Computed values

| compound | symmetry | method | density [g/cm³] |
|---|---|---|---|
| Nb3Co3C (niobium cobalt carbide) | No. 227 | r2SCAN | 8.44 |